DFT results

Task: estimate the r2SCAN result for LaPt3 (Pm-3m).
Answer: formation energy -0.9 eV per atom

Q: What does vdW-DF2 give for WScBaNaO6 (F-43m, no. 216)?
A: The formation energy is -3.1 eV per atom.

Task: estimate the r²SCAN with HSE06 band edges result for N on P's site in CaP (P-62m) (site 2e at 0 0 0.3, in the growth that favours it most).
Answer: formation energy with Fermi level in mid gap 1.93 eV

Q: What does r2SCAN give for BaRh2 (Fd-3m)?
A: The mean on site force constant (Ba) is 87 N/m and the mean on site force constant (Rh) is 65 N/m.

Task: estimate the r²SCAN+rVV10 result for C14H18Ag2I4N2 (P-1, no. 2).
Answer: hole mass (at 8° from the normal to the ac plane) 1.2 m_e and hole mass (at 8° from a) 3.3 m_e

Q: What does r2SCAN give for Zn2Pt2Ca (I4/mmm, no. 139)?
A: The width of hyperbolic range is 0.00 eV and the mean interband ε2 from 800 to 2500 nm is 35.

Task: estimate the PBEsol result for PtBaSi3 (I4mm, no. 107) (remark: without LO-TO splitting).
Answer: highest zone-center phonon frequency 341 cm⁻¹

Task: estimate the HSE06 result for Sn4AgPd (P4/mmm, no. 123).
Answer: volume 24 Å³ per atom

Task: estimate the AMSET without the carriers' screening of phonons (r²SCAN's bands fitted to HSE06's, with spin-orbit coupling) result for PbCu2O2 (C2/c) (temperature: 900, bands: hse06, carriers: electrons, doping: 19).
Answer: Seebeck coefficient with 10¹⁹ electrons per cm³ at 900 K by AMSET -338 μV/K, peak power factor with electrons at 900 K by AMSET 4.6 μW/(cm K²), peak power factor with electrons at 900 K by AMSET along the best axis 6.4 μW/(cm K²), ratio of the best axis's peak power factor with electrons at 900 K by AMSET to the worst axis's at that doping 2.3 and peak figure of merit with electrons at 900 K for an assumed lattice 0.32

Task: estimate the r²SCAN with HSE06 band edges result for the point defect Hf_Sc in scandium selenite (P6_3/m, no. 176).
Answer: zero phonon line (hole capture at charge -1) 3.87 eV, relaxation energy (hole capture at charge -1) 0.89 eV, mean phonon energy (hole capture at charge -1) 79 meV, classical barrier to nonradiative capture (hole capture at charge -1) 2.48 eV, emission peak if radiative (hole capture at charge -1) 2.98 eV and emission width at 300 K (hole capture at charge -1) 0.66 eV

Q: What does r2SCAN give for gadolinium oxyhydride (F-43m, no. 216)?
A: The net magnetic moment is 0.0 μB per atom.

Q: What does HSE06 give for ordered SnSe1.5S0.5(10-1) surface (P-1, no. 2) (outermost layer 2 Se (out of Sn2Se3), subsurface Sn2Se (out of Sn2Se3) and S, from the bulk band edges)?
A: The surface ionization energy is 6.9 eV.

Q: What does r²SCAN with HSE06 band edges give for YGa2 on top of Si (111) (remark: this method failed its lab check)?
A: The electron barrier is 0.07 eV and the hole barrier is 1.05 eV.

Task: estimate the r²SCAN+rVV10 result for SnTeSe (C2/m, no. 12).
Answer: energy above hull 40 meV/atom, cohesive energy 3.17 eV/atom, density 6.09 g/cm³ and formation energy with spin-orbit coupling -0.278 eV/atom

Task: estimate the r²SCAN, for its lowest face result for Sr6YAlB6O18 (R-3, no. 148).
Answer: surface energy 1.01 J/m² and surface ionisation energy of the face 5.28 eV

Q: What does r2SCAN give for Bi2CaB4O10 (P-1, no. 2)?
A: The volume is 12 Å³ per atom.

Task: estimate the r2SCAN result for SnNi2 (P6_3/mmc, no. 194).
Answer: bulk modulus 166 GPa

Task: estimate the r²SCAN+rVV10 result for C18H32N4O4 (P-1).
Answer: electron mass (at 2° from b) 4.9 m_e and electron mass (normal to the bc plane) 40 m_e

Task: estimate the r2SCAN result for RhEuSi3 (I4mm, no. 107).
Answer: formation energy -0.7 eV per atom

Task: estimate the CCSD(T) embedded in RPA+ result for Ni migration by the interstitial mechanism in SrTiO3 (tetragonal, charge +2) (remark: At the highest saddle the closed shell isn't the lowest electronic state; If the spin changes on the way, to 2 unpaired electrons, the barrier in r2SCAN could be as low as 1.77 eV; If the spin changes on the way, to 2 unpaired electrons, the barrier in HSE06 could be as low as 1.78 eV; this method missed its lab check).
Answer: migration barrier (in all three dimensions) 2.95 eV

Task: estimate the LDA result for ordered CdS0.5Se0.5 (R3m, no. 160).
Answer: volume 26 Å³ per atom

Q: What does r²SCAN+U+rVV10 shifted to the HSE06 gap give for Rb2InCrBr6 (Fm-3m)?
A: The refractive index at long wavelengths is 3.41, the electronic permittivity is 11.7, the onset of direct absorption at 1 per μm is 0.67 eV, the computed onset above band gap is 0.01 eV, the onset of direct absorption at 10 per μm is 0.77 eV and the efficiency of an ideal solar cell 0.5 μm thick by direct absorption is 21.2 %.

Q: What does r²SCAN+rVV10 give for ThCe3Rb4S8 (R-3m, no. 166)?
A: The sizes of spin moments (with spin-orbit coupling, Ce) is 1.03 μB.

Task: estimate the r²SCAN+rVV10 result for bismuth arsenide (R3m, no. 160).
Answer: sunlight absorbed by an opaque piece 32 %, daylight through a 10 nm film 6 %, width of hyperbolic range 0.00 eV and mean interband ε2 from 800 to 2500 nm 52

Task: estimate the r²SCAN+rVV10 result for C13H13ClN2O3 (P2_1, no. 4).
Answer: energy above hull 201 meV/atom, cohesive energy 4.97 eV/atom and density 1.51 g/cm³

Q: What does r²SCAN+rVV10 with HSE06 band edges give for fcc Cu (111)/orthorhombic Cs2P3 (111) (remark: this method failed a lab check: a barrier's change between two metals on one substrate)?
A: The electron barrier is 0.752 eV and the hole barrier is 0.637 eV.

Task: estimate the r²SCAN+rVV10 result for Ba2LaS3 (C2/m).
Answer: colour CIELAB (L*) 29, colour CIELAB (a*) 3, colour CIELAB (b*) -16 and colour CIELAB (C*) 17

Q: What does HSE06 give for CaAuF6 (P-1)?
A: The sizes of the largest moments within atomic spheres (Au) is 0.40 μB and the sizes of the largest moments within atomic spheres (F) is 0.21 μB.

Task: estimate the r2SCAN result for melt-quenched amorphous Zr0.67W0.28Si0.05 (remark: a learned potential made the glass).
Answer: density 9.12 g/cm³

Q: What does r²SCAN+rVV10 give for Zn2HgCs2Cl6 (P-1, no. 2)?
A: The computed least direct gap is 4.59 eV and the computed band gap with spin-orbit coupling is 4.39 eV.

Task: estimate the r²SCAN + SOC result for electrons in In4Se3 (Pnnm) (remark: The undoped crystal's own electrons and holes change the coefficient by 10 μV/K or more up to 10¹⁸ per cm³ at 600 K and up to 10¹⁹ at 900 K, and the second set's often at heavier doping and lower temperature too. Those values hang on the gap, and on giving electrons and holes the same relaxation time. r2SCAN usually makes a gap too narrow. HSE06 gives these bands a gap of 0.59 eV).
Answer: Seebeck coefficient at 300 K (doping 1e+18 per cm³) -285 μV/K, Seebeck coefficient at 300 K (doping 1e+19 per cm³) -111 μV/K and Seebeck coefficient at 300 K (doping 1e+20 per cm³) -48 μV/K

Task: estimate the r2SCAN result for B2 ruthenium monosilicide.
Answer: centre of the filled Ru d states -3.75 eV